| compound | space group | case | method | result | observed |
|---|---|---|---|---|---|
| CaCdSiS4 | No. 82 | - | r²SCAN | density 2.73 g/cm³; energy above competing phases 79 meV/atom; cohesive energy 4.01 eV/atom | - |
| Nb2Mo3O13Cl2 | No. 6 | - | r²SCAN+rVV10 | density 4.09 g/cm³; energy above competing phases 36 meV/atom; cohesive energy 5.80 eV/atom | - |
| Tl3LuF6 | P21/c | no spin | GGA-PBE | density 7.02 g/cm³; cohesive energy 4.39 eV/atom | - |
| NaFe2O3 (sodium iron oxide) | No. 12 | - | r²SCAN+U | density 4.77 g/cm³; energy above competing phases 16 meV/atom | - |
| K2BaCl4 (potassium barium chloride) | No. 122 | - | GGA-PBE | density 2.78 g/cm³; energy above competing phases 26 meV/atom; cohesive energy 3.58 eV/atom | - |
| CoMnS2 (cobalt manganese sulfide) | No. 160 | - | r²SCAN | density 3.79 g/cm³; cohesive energy 4.26 eV/atom | - |
| MgTiIr2Sb2 (magnesium titanium iridium antimonide) | No. 122 | - | r²SCAN | density 9.82 g/cm³; energy above competing phases 37 meV/atom; cohesive energy 4.97 eV/atom; states at Fermi level 0.48 per eV per atom | - |
| Cs3As | Fm-3m | - | r²SCAN | density 4.54 g/cm³; cohesive energy 1.62 eV/atom | - |
| thallium(I) orthovanadate | No. 76 | - | r²SCAN | density 7.71 g/cm³; energy above competing phases -31 meV/atom; cohesive energy 4.45 eV/atom | - |
| Li3Co2(PO4)(P2O7) | No. 1 | - | r²SCAN+U | density 2.96 g/cm³ | - |
| H3PO2Cl | No. 1 | - | r²SCAN+D4 | density 1.71 g/cm³ | - |
| moncheite (platinum ditelluride) | - | - | r²SCAN+rVV10 | density 9.97 g/cm³; energy above competing phases -81 meV/atom; cohesive energy 4.14 eV/atom; states at Fermi level 0.40 per eV per atom | density = 10.16 g/cm³ (moncheite) |
| Ge3VO7(OH) | Pm | - | r²SCAN | density 5.62 g/cm³; energy above competing phases 52 meV/atom; cohesive energy 5.03 eV/atom | - |
| KBaRuO4 (potassium barium ruthenium oxide) | No. 12 | - | r²SCAN | density 5.48 g/cm³; cohesive energy 4.84 eV/atom | - |
| intermetallic Li3NbPd2 | No. 123 | - | r²SCAN | density 5.61 g/cm³; energy above competing phases 73 meV/atom; cohesive energy 3.48 eV/atom; states at Fermi level 0.46 per eV per atom | - |
| Ba2LaBiO6 (barium lanthanum bismuth oxide) | No. 148 | - | r²SCAN | density 6.99 g/cm³; energy above competing phases -64 meV/atom; cohesive energy 5.33 eV/atom | - |